Simulation summary

Crystal & Space group & Case & Theory & Remark & Result & observed \\
\hline
Ti$_4$GaSi & I422 & - & PBEsol+DMFT & - & calculated bandgap energy 0.00 eV & - \\
MnRh5In4 & P4/mmm & - & r2SCAN & - & interband ε$_2$ at 0.5 eV 33; interband ε$_2$ at 0.75 eV 33; interband ε$_2$ at 1 eV 31; interband ε$_2$ at 1.25 eV 25; interband ε$_2$ at 1.5 eV 23; interband ε$_2$ at 2 eV 19 & - \\
1T-ZrS$_2$ & P-3m1 & - & r2SCAN & - & crystal cohesive energy 5.66 eV per atom & cohesive energy 5.98 eV per atom (heats of formation) \\
Rb2LiLaCl6 & Fm-3m & - & r²SCAN + SOC & - & energy separation between the VBM and the split-off band 0.064 eV; spin splitting of the valence band 0.00 meV; VB spin-splitting coefficient α 0.00 eV Å; conduction-band spin splitting 0.00 meV; conduction-band spin-splitting coefficient α 0.00 eV Å & - \\
In$_3$Sn$_2$ & R-3m & - & r2SCAN & - & volume 26.8 Å³ per atom & - \\
CaCu$_2$P$_2$ & P4/nmm & - & r2SCAN & - & intraband plasma frequency 4.58 eV; Fermi velocity v$_F$ (rms) 6.33 ×10⁵ m/s; figure of merit ρ$_{0λ}$ 16.3 ×10⁻¹⁶ Ω m²; smallest principal plasma frequency 2.25 eV; largest intraband plasma frequency 5.38 eV; ρ × λ (best axis) 12.1 ×10⁻¹⁶ Ω m² & - \\
ZrTi$_2$O & Cmmm & spin-orbit: if heavy & isotropic Eliashberg theory in r²SCAN & - & isotropic Migdal–Eliashberg critical temperature 0.0 K & - \\
Rh8Co & I4/mmm & at 8 GPa & r2SCAN & - & net magnetization 0.26 Bohr magnetons per atom & - \\
CuInTiS$_4$ & Imma & hole-type charge carriers & r²SCAN + SOC & The undoped crystal's own electrons and holes change the coefficient by 10 μV/K or more up to 10¹⁹ per cm³ at 300 K, up to 10²⁰ at 600 K and up to 10²¹ at 900 K, and the second set's often at heavier doping and lower temperature too. Those values hang on the gap, and on giving electrons and holes the same relaxation time. r2SCAN can close a real gap. HSE06 gives these bands a gap of 0.58 eV & thermoelectric power at 300 K and a carrier density of 1e+18 cm⁻³ 39 uV/K; thermoelectric power at 300 K and a carrier density of 1e+19 cm⁻³ 114 uV/K; thermoelectric power at 300 K and a carrier density of 1e+20 cm⁻³ 111 uV/K; thermoelectric power at 300 K and a carrier density of 1e+21 cm⁻³ 76 uV/K & - \\
LuTiSi & P4/nmm & - & r2SCAN & - & interband ε$_2$ at 0.5 eV 27; interband ε$_2$ at 0.75 eV 23; interband ε$_2$ at 1 eV 21; interband ε$_2$ at 1.25 eV 23; interband ε$_2$ at 1.5 eV 19; interband ε$_2$ at 2 eV 18 & - \\
KLiPbSe$_2$ & C2/m & - & r²SCAN+rVV10 & - & Li quadrupolar coupling magnitude 0.044 MHz; highest NQR transition frequency for Li 0.023 MHz; lead electric field gradient (V$_{zz}$) -21.8 ×10²¹ V/m²; η of the EFG at Pb 0.07 & - \\
Y$_6$Mg$_{23}$As & Fm-3m & - & r2SCAN & - & interband ε$_2$ at 3 eV 7.6; interband ε$_2$ at 5 eV 3.1 & - \\